Computed values

At the r²SCAN level, La2Pt4Zn3Ga (P-4m2, No. 115) shows a permittivity at 633 nm (ε1) of -6.6 and a permittivity at 633 nm (ε2) of 13. According to QSGW, InAl3AsSb3 (Cm, No. 8) (under 3 GPa) has a calculated smallest direct gap of 1.534 eV. According to PET-MAD-S 1.6 (machine-learned potential), NiAs-type AlAs (P63/mmc) (+1.2% biaxial strain in the (0001) plane) has a lowest optical phonon at the zone centre (negative if imaginary) of 155.7 cm⁻¹. According to r2SCAN+rVV10, C24H32Cl2N8O2Pt (P-1, No. 2) has a quadrupole coupling size (Cl) of 40.7 MHz and a highest NQR line (Cl) of 20.4 MHz. According to r2SCAN+rVV10, orthorhombic Zr2Se(010) on top of hexagonal Hf(0001) has a work of separation of 3.10 J/m², a shortest distance across of 2.57 Å and a contact potential of -0.933 eV. At the r2SCAN+U level, Ni3Mn2Nb(PO4)6 (P1) shows a bulk over shear modulus of 2.49, a longitudinal sound speed of 6.75 km/s, a transverse sound speed of 3.45 km/s, a mean sound speed of 3.87 km/s, a Debye temperature of 502 K and a minimum lattice thermal conductivity of 1.4 W/(m K). At the r²SCAN level, Ni6GeSi2 (P-62m, No. 189) shows a net magnetic moment of 0.0 μB/atom. At the r2SCAN+rVV10 level, CsNaTcI6 (P312, No. 149) shows a formation energy of -0.8 eV/atom. At the a dielectric-dependent hybrid with spin–orbit coupling level, LaScO3/SrHf0.5Ti0.5O3, coherently strained to (001)-oriented PrScO3 (remark: this method failed a lab check: barrier for electrons) shows an electron barrier from the first layer into the second of -1.668 eV. According to r2SCAN+rVV10 shifted to the HSE06 gap, RbPbPrBr6 (P-31c, No. 163) has a refractive index at long wavelengths of 1.86, an electronic permittivity of 3.44, a refractive index at 589 nm of 1.91, a birefringence at long wavelengths of 0.037, a birefringence at 589 nm of 0.045 and a Abbe number of 21. According to DFT-LDA, LiAgTa2O6 (R3) has a volume of 11 Å³/atom. According to r2SCAN+U, the (010) surface plane of In2V2O7 (Cm, No. 8) (terminated by In over 2 O, from the bulk band edges) has a surface electron affinity of 4.7 eV. According to r²SCAN, Mg3PdO2(BO3)2 (C2/m) (at 600 K) has a cubic forces at classical thermal displacements percent of harmonic of 18, a four phonon percent of heat carrying phonons scattering of 11 and a tunnelling percent of conductivity of 5. According to r2SCAN+rVV10, CaPbBr4 (C2/m) has a hole density of states mass of 0.98 m_e, an effective density of valence states at 300 K of 2.4e+19 per cm³ and a distance to the next valence band of 0.66 eV. According to PET-OMat-S (machine-learned potential), Li8Hg (I4/mmm) has an elastic constant C44 of 11.69 GPa, a Poisson's ratio (Hill average) of 0.301, a longitudinal speed of sound in a polycrystal of 3.343 km/s, a transverse speed of sound in a polycrystal of 1.783 km/s and an elastic Debye temperature of 223.3 K. At the r²SCAN level, Hf6Co2Pt (Immm, No. 71) shows a states at the Fermi level per eV per atom of its element (Hf 5d) of 0.67, a states at the Fermi level per eV per atom of its element (Co 3d) of 0.32 and a states at the Fermi level per eV per atom of its element (Pt 5d) of 0.18. According to r²SCAN, InBS2 (R-3m, No. 166) (T = 300 K) has a median speed (heat carriers along the best direction) of 1.3 km/s and a median lifetime (heat carriers along the best direction) of 1.3 ps. According to r²SCAN, Mg2In3Sn3 (Pmmm, No. 47) has an elastic constant (C44) of 4.3 GPa, an elastic constant (C55) of 19.8 GPa and an elastic constant (C66) of 4.7 GPa. At the r²SCAN level, Ti3W2MoB4 (Amm2, No. 38) shows an absorption of a small sphere in water (400 to 700 nm) of 11 μm²/μm³ and an absorption of a small sphere in water (700 to 1350 nm) of 4.5 μm²/μm³. According to HSE, a missing O atom in C16H6O8Pb2 (C2/m, No. 12) (8j, frac. coords. 0.12 0.13 0.33) has a transition level above valence band (+2/+1) of 0.57 eV, a transition level below conduction band (+2/+1) of 2.68 eV, a transition level above valence band (+1/0) of 1.27 eV, a transition level below conduction band (+1/0) of 1.98 eV, a transition level above valence band (0/-1) of 3.02 eV and a transition level below conduction band (0/-1) of 0.23 eV. At the r²SCAN level, KBa3IrO6 (R-3c, No. 167) shows a mean Bader basin volume (K) of 17.6 Å³, a mean Bader basin volume (Ba) of 24.1 Å³, a mean Bader basin volume (Ir) of 11.3 Å³ and a mean Bader basin volume (O) of 14.2 Å³. At the r2SCAN+rVV10 level, the (10-10) surface plane of SrIn5 (P6/mmm, No. 191) (t_film = 13.4 Å) shows a work function of 4.1 eV. At the r²SCAN level, BaAu10In (Pmmm, No. 47) shows a formation energy of -0.3 eV/atom. At the r2SCAN with spin–orbit coupling level, electrons in AgZn2AlS4 (I-42m) shows a Seebeck coefficient at 900 K (doping 1e+18 per cm³) of -446 μV/K, a Seebeck coefficient at 900 K (doping 1e+19 per cm³) of -254 μV/K and a Seebeck coefficient at 900 K (doping 1e+20 per cm³) of -96 μV/K. According to DFT-LDA, LiGeNO (Pmmn, No. 59) has a mean electronic relative permittivity of 5.043 and a long-wavelength refractive index (mean over directions) of 2.246. At the r2SCAN+rVV10 level, the (3-1-21) surface plane of K2Ba6Cd7Sn9Ge30 (R3, No. 146) (remark: may be polar) shows a surface energy of 0.8 J/m2. At the HSE06+BSE level, HfSiO4 (I41/amd, No. 141) (uniaxial strain ∥ [001]: -1%) (remark: doubtful: the k-points may have missed a band edge, or a crossing of bands) shows a binding energy of the lowest direct exciton of 1.077 eV. According to r²SCAN, CaMgAg2 (R-3m, No. 166) has a volume of 23 Å³/atom. At the r2SCAN with HSE06 band edges level, a Sb-for-Ge substitution in olivine-type Mg2GeSe4 (growth conditions giving the lowest defect formation energy) shows a formation energy with Fermi level at valence band top (charge +1) of -0.36 eV, a formation energy with Fermi level at valence band top (charge 0) of 1.10 eV and a formation energy with Fermi level at valence band top (charge -1) of 2.88 eV. At the r²SCAN level, beta-Ga2O3 (C2/m, No. 12) shows an electronic permittivity by r2SCAN of 3.77. Experimentally, Ga2O3 (C2/m) has an electronic permittivity of 3.53 (β). At the r2SCAN with HSE06 band edges level, a missing O atom in Tm6UO12 (R-3, No. 148) (at (0.03, 0.22, 0.4), Wyckoff 18f) (remark: further charges may be stable) shows an emission width at 300 K (hole capture at charge +1) of 0.59 eV. At the r2SCAN with spin–orbit coupling level, holes in Mg2ZnCrN4 (I-42m, No. 121) (remark: The undoped crystal's own electrons and holes change the coefficient by 10 μV/K or more up to 10¹⁹ per cm³ at 900 K, and the second set's often at heavier doping and lower temperature too. Those values hang on the gap, and on giving electrons and holes the same relaxation time. r2SCAN usually makes a gap too narrow. HSE06 gives these bands a gap of 1.91 eV) shows a Seebeck coefficient at 600 K (doping 1e+18 per cm³) of 789 μV/K, a Seebeck coefficient at 600 K (doping 1e+19 per cm³) of 591 μV/K, a Seebeck coefficient at 600 K (doping 1e+20 per cm³) of 393 μV/K and a Seebeck coefficient at 600 K (doping 1e+21 per cm³) of 199 μV/K.